DFT results

Zr5Ta3Co2Ni2 (Cm); PBEsol; conventional cell volume (24 atoms) 397.9 Å³
InGa<sub>2</sub>Sb<sub>3</sub> (Pmm2, No. 25); PBEsol; conventional cell volume (Z = 2) 366.1 Å³
CsScTe<sub>2</sub> (R-3m, No. 166); HSE06; unit cell volume (hexagonal axes, Z = 3) 432.6 Å³
NbMoSe<sub>4</sub> (Cm, No. 8); vdW-DF-cx; volume of the unit cell (12 atoms) 251.9 Å³
Ga<sub>4</sub>Al<sub>4</sub>NP<sub>7</sub> (Cm, No. 8); GFN1-xTB (tight binding); cell volume 664.5 Å³; number of formula units Z 2; volume per atom 20.76 Å³
SiC (P3m1, No. 156); LDA; volume of the unit cell (Z = 5) 102.0 Å³; volume per atom 10.20 Å³
Li<sub>2</sub>CdPb (Fm-3m, No. 225); r²SCAN; cell volume V 314.3 Å³; number of atoms in the cell 16
AlZrTaO<sub>6</sub> (P4<sub>2</sub>nm, No. 102); r²SCAN; unit-cell volume (Z = 2) 200.0 Å³
SrAg<sub>4</sub>Al<sub>9</sub> (I4/mcm, No. 140); r²SCAN; cell volume V (56 atoms) 1035 Å³
WPt5 (P2/m); MACE-MPA-0 (machine-learned potential); unit cell volume (Z = 1) 93.81 Å³
CoSb<sub>3</sub> (Im-3, No. 204); PET-MAD-S 1.6 (machine-learned potential); unit-cell volume (32 atoms) 743.8 Å³
WTiSi<sub>2</sub> (Pmn2<sub>1</sub>, No. 31); PET-MAD-S 1.6 (machine-learned potential) (remark: doubtful: it relaxed to a cell whose proportions differ from the given one's by over 8%); volume of the conventional unit cell 114.3 Å³; number of formula units Z 2